DFT results

Task: estimate the r2SCAN+rVV10 result for CmCl5 [P-1, #2].
Answer: unit cell volume (6 atoms) 176.2 Å³

Task: estimate the GGA-PBEsol result for Fe3CoPd2 [C2/m, #12].
Answer: unit cell volume 149.2 Å³, number of formula units Z 2 and volume per atom 12.44 Å³

Task: estimate the r2SCAN meta-GGA result for Mg5S4Te [I-4m2].
Answer: unit cell volume 492.3 Å³ and number of formula units Z 2

Q: What does SevenNet-l3i5 (machine-learned potential) give for GaAl3BP5 [R3m]?
A: The unit cell volume (hexagonal axes, 30 atoms) is 567.6 Å³.

Q: What does GGA-PBEsol give for La4In4SeS [C2/m]?
A: The unit cell volume (20 atoms) is 548.5 Å³.

Q: What does r2SCAN meta-GGA give for Pb3S2Se [Immm]?
A: The unit cell volume (12 atoms) is 331.2 Å³ and the volume per atom is 27.60 Å³.

Q: What does MACE-MPA-0+D3(BJ) (machine-learned potential) give for HfSnO4 [Cmmm, #65]?
A: The unit cell volume (12 atoms) is 150.1 Å³ and the volume per atom is 12.51 Å³.

Task: estimate the r2SCAN+U result for BaV6O11 [Cmcm, #63].
Answer: unit cell volume 784.8 Å³ and number of formula units Z 4

Q: What does HSE06 hybrid DFT give for Co5Al4Si [P4/mmm, #123] (remark: doubtful)?
A: The unit cell volume (Z = 1) is 112.3 Å³ and the volume per atom is 11.23 Å³.

Q: What does rev-vdW-DF2 give for CsErZnSe3 [Cmcm, #63]?
A: The unit cell volume (24 atoms) is 701.5 Å³ and the volume per atom is 29.23 Å³.

Task: estimate the PET-OMAD-S (machine-learned potential) result for Sr2HgGe [Fm-3m, #225].
Answer: unit cell volume 458.1 Å³ and number of formula units Z 4

Q: What does r2SCAN meta-GGA give for SnSi7C2 [Cm]?
A: The unit cell volume is 339.4 Å³ and the number of atoms in the cell is 20.

Q: What does GGA-PBEsol give for V4W [R-3m, #166]?
A: The unit cell volume (hexagonal axes) is 202.3 Å³ and the number of formula units Z is 3.

Q: What does rev-vdW-DF2 give for SnPtSSe3 [Cm, #8]?
A: The unit cell volume is 274.6 Å³ and the number of formula units Z is 2.

Q: What does r2SCAN+rVV10 give for Ba(OH)F·H2O [Pmc21]?
A: The unit cell volume (Z = 2) is 151.2 Å³.

Task: estimate the HSE06 hybrid DFT result for Sc3CoIn2 [P4/mmm, #123].
Answer: unit cell volume (6 atoms) 122.7 Å³